Simulation summary

Formula, Space group, Theory, Result
TlS3Cl, R3m, LDA, volume of the conventional unit cell (hexagonal axes) 380.5 Å³; number of atoms in the cell 15; volume per atom 25.37 Å³
A-site-ordered perovskite YCu3Mn4O12, Im-3, r2SCAN+U, cell volume (Z = 2) 382.4 Å³